Computed values

1. Cu2SbF8 [C2/m]: r2SCAN+U mean Bader charge on copper atoms 1.17 e, mean Bader charge on antimony atoms 3.39 e, mean Bader charge on fluorine atoms -0.72 e
2. HoAl3 [R-3m]: r²SCAN mean Bader charge on holmium atoms 1.21 e, mean Bader charge on aluminum atoms -0.40 e
3. La5BiS4 [I4/mmm]: r2SCAN+rVV10 mean Bader charge on lanthanum atoms 1.57 e, mean Bader charge on bismuth atoms -1.54 e, mean Bader charge on sulfur atoms -1.57 e
4. C24H23BrO3 [P1]: r2SCAN+rVV10 mean Bader charge on carbon atoms 0.11 e, mean Bader charge on hydrogen atoms 0.05 e, mean Bader charge on oxygen atoms -1.18 e, mean Bader charge on bromine atoms -0.14 e
5. CsRu(SO4)2 [C2/m]: r²SCAN mean Bader charge on cesium atoms 0.93 e, mean Bader charge on ruthenium atoms 1.73 e, mean Bader charge on sulfur atoms 4.06 e, mean Bader charge on oxygen atoms -1.35 e
6. L21 ScAg2In: r²SCAN mean Bader charge on scandium atoms 1.54 e, mean Bader charge on silver atoms -0.77 e, mean Bader charge on indium atoms 0.00 e
7. Mg2AlSi [P2_1/m]: r²SCAN mean Bader charge on magnesium atoms 1.53 e, mean Bader charge on aluminum atoms -0.16 e, mean Bader charge on silicon atoms -2.91 e
8. RbInMo2O8 [Pnma]: r²SCAN mean Bader charge on rubidium atoms 0.90 e, mean Bader charge on indium atoms 2.11 e, mean Bader charge on molybdenum atoms 2.73 e, mean Bader charge on oxygen atoms -1.06 e
9. Ag2HgSnS4 [I-42m]: r2SCAN+rVV10 mean Bader charge on silver atoms 0.43 e, mean Bader charge on mercury atoms 0.60 e, mean Bader charge on tin atoms 1.58 e, mean Bader charge on sulfur atoms -0.76 e
10. HfTaN3 [Pnma]: r²SCAN mean Bader charge on hafnium atoms 2.40 e, mean Bader charge on tantalum atoms 2.60 e, mean Bader charge on nitrogen atoms -1.67 e
11. Zn12In [I4/mmm]: r²SCAN mean Bader charge on zinc atoms -0.02 e, mean Bader charge on indium atoms 0.29 e
12. SrMg3Al8 [P3m1]: r²SCAN mean Bader charge on strontium atoms 1.15 e, mean Bader charge on magnesium atoms 1.50 e, mean Bader charge on aluminum atoms -0.71 e
13. CsCdAlF6 [Imma]: r²SCAN mean Bader charge on cesium atoms 0.94 e, mean Bader charge on cadmium atoms 1.52 e, mean Bader charge on aluminum atoms 2.64 e, mean Bader charge on fluorine atoms -0.85 e
14. ErRh2Si2 [I4/mmm]: r²SCAN mean Bader charge on erbium atoms 1.70 e, mean Bader charge on rhodium atoms -1.09 e, mean Bader charge on silicon atoms 0.24 e
15. Ni2Bi3Te [C2/m]: r²SCAN mean Bader charge on nickel atoms -0.16 e, mean Bader charge on bismuth atoms 0.19 e, mean Bader charge on tellurium atoms -0.23 e
16. TiP [P6_3/mmc]: r²SCAN mean Bader charge on titanium atoms 1.51 e, mean Bader charge on phosphorus atoms -1.51 e
17. Mn3PdO8 [R-3m]: r2SCAN+U+rVV10 mean Bader charge on manganese atoms 1.99 e, mean Bader charge on palladium atoms 1.50 e, mean Bader charge on oxygen atoms -0.93 e
18. NbPdP [Pnma]: r²SCAN mean Bader charge on niobium atoms 1.21 e, mean Bader charge on palladium atoms -0.36 e, mean Bader charge on phosphorus atoms -0.85 e
19. TaSn [P2_13]: r²SCAN mean Bader charge on tantalum atoms 0.64 e, mean Bader charge on tin atoms -0.64 e
20. Ra2AgF6 [Cmce]: r²SCAN mean Bader charge on silver atoms 1.20 e, mean Bader charge on radium atoms 1.77 e, mean Bader charge on fluorine atoms -0.79 e
21. La2HfIn9 [P4/mmm]: r²SCAN mean Bader charge on lanthanum atoms 1.22 e, mean Bader charge on hafnium atoms 1.08 e, mean Bader charge on indium atoms -0.39 e
22. BaPtBi2 [Cmmm]: r2SCAN+rVV10 mean Bader charge on barium atoms 1.27 e, mean Bader charge on platinum atoms -0.99 e, mean Bader charge on bismuth atoms -0.14 e
23. KMgIrCl6 [P-31c]: r2SCAN+rVV10 mean Bader charge on potassium atoms 0.88 e, mean Bader charge on magnesium atoms 1.73 e, mean Bader charge on iridium atoms 1.06 e, mean Bader charge on chlorine atoms -0.61 e
24. BaAgIn2 [R3m]: r²SCAN mean Bader charge on barium atoms 1.24 e, mean Bader charge on silver atoms -0.62 e, mean Bader charge on indium atoms -0.31 e
25. CaIn5O8 [F-43m]: r²SCAN mean Bader charge on calcium atoms 1.59 e, mean Bader charge on indium atoms 1.82 e, mean Bader charge on oxygen atoms -1.33 e
26. Ir4Pt [Immm]: r²SCAN mean Bader charge on iridium atoms 0.03 e, mean Bader charge on platinum atoms -0.14 e
27. La5CuTi2O7S5 [Pnma]: r²SCAN mean Bader charge on lanthanum atoms 2.06 e, mean Bader charge on copper atoms 0.47 e, mean Bader charge on titanium atoms 2.23 e, mean Bader charge on oxygen atoms -1.29 e, mean Bader charge on sulfur atoms -1.23 e
28. SrAgSb2 [P4/nmm]: r2SCAN+rVV10 mean Bader charge on strontium atoms 1.38 e, mean Bader charge on silver atoms -0.19 e, mean Bader charge on antimony atoms -0.60 e
29. LaSnF7 [P2_1]: r²SCAN mean Bader charge on lanthanum atoms 2.44 e, mean Bader charge on tin atoms 2.88 e, mean Bader charge on fluorine atoms -0.76 e
30. Cs2AgInAt6 [Fm-3m]: r2SCAN+rVV10 mean Bader charge on cesium atoms 0.84 e, mean Bader charge on silver atoms 0.30 e, mean Bader charge on indium atoms 0.95 e, mean Bader charge on astatine atoms -0.49 e
31. Na2LiB5P2O14 [P2_1/m]: r²SCAN mean Bader charge on sodium atoms 0.91 e, mean Bader charge on lithium atoms 0.91 e, mean Bader charge on boron atoms 2.44 e, mean Bader charge on phosphorus atoms 3.89 e, mean Bader charge on oxygen atoms -1.62 e
32. MnGeOSe [P4/nmm]: r2SCAN+rVV10 mean Bader charge on manganese atoms 1.25 e, mean Bader charge on germanium atoms 1.06 e, mean Bader charge on oxygen atoms -1.26 e, mean Bader charge on selenium atoms -1.05 e